{"formula": "Na₂EuIO₆", "sg": "No. 14", "xc": "r2SCAN meta-GGA", "O 2p orbital occupancy per atom": 5.0, "VBM-referenced center of mass of the occupied O 2p partial DOS [eV]": -2.36}
{"formula": "La₅PdTe₄", "sg": "No. 139", "xc": "r²SCAN+rVV10", "La 5d orbital occupancy per atom": 2.1, "barycentre of the filled part of the La 5d band referenced to the Fermi energy [eV]": -2.72, "La 4f orbital occupancy per atom": 0.2, "barycentre of the filled part of the La 4f band referenced to the Fermi energy [eV]": -2.23, "Pd 4d orbital occupancy per atom": 9.2, "barycentre of the filled part of the Pd 4d band referenced to the Fermi energy [eV]": -3.34}
{"formula": "Ca2Cu4AgGe3", "sg": "P-4m2", "xc": "r2SCAN meta-GGA", "Ge 4p orbital occupancy per atom": 3.7, "barycentre of the filled part of the Ge 4p band referenced to the Fermi energy [eV]": -2.84}
{"formula": "Cd₂P₆O₁₇", "sg": "No. 14", "xc": "r2SCAN meta-GGA", "Cd 4d orbital occupancy per atom": 10, "VBM-referenced center of mass of the occupied Cd 4d partial DOS [eV]": -5.21, "P 3p orbital occupancy per atom": 1.1, "VBM-referenced center of mass of the occupied P 3p partial DOS [eV]": -5.90, "O 2p orbital occupancy per atom": 5.0, "VBM-referenced center of mass of the occupied O 2p partial DOS [eV]": -2.99}
{"formula": "Na₄PaU₃S₈", "sg": "No. 166", "xc": "r2SCAN meta-GGA", "S 3p orbital occupancy per atom": 4.7, "barycentre of the filled part of the S 3p band referenced to the Fermi energy [eV]": -4.07}
{"formula": "AgIn4Sn", "sg": "Fddd", "xc": "r2SCAN meta-GGA", "Ag 4d orbital occupancy per atom": 9.8, "barycentre of the filled part of the Ag 4d band referenced to the Fermi energy [eV]": -5.00, "In 5s orbital occupancy per atom": 1.3, "barycentre of the filled part of the In 5s band referenced to the Fermi energy [eV]": -4.80, "In 5p orbital occupancy per atom": 1.8, "barycentre of the filled part of the In 5p band referenced to the Fermi energy [eV]": -3.66}
{"formula": "CdInPuBr6", "sg": "P-31c", "xc": "r²SCAN+U", "Pu 5f orbital occupancy per atom": 5.2, "VBM-referenced center of mass of the occupied Pu 5f partial DOS [eV]": -0.85, "Br 4p orbital occupancy per atom": 5.4, "VBM-referenced center of mass of the occupied Br 4p partial DOS [eV]": -2.28}
{"formula": "Hf2Cu5Zn5", "sg": "Pmmm", "xc": "r2SCAN meta-GGA", "Hf 5d orbital occupancy per atom": 3.5, "barycentre of the filled part of the Hf 5d band referenced to the Fermi energy [eV]": -2.20, "Cu 3d orbital occupancy per atom": 9.7, "barycentre of the filled part of the Cu 3d band referenced to the Fermi energy [eV]": -3.55, "Zn 3d orbital occupancy per atom": 10, "barycentre of the filled part of the Zn 3d band referenced to the Fermi energy [eV]": -7.64}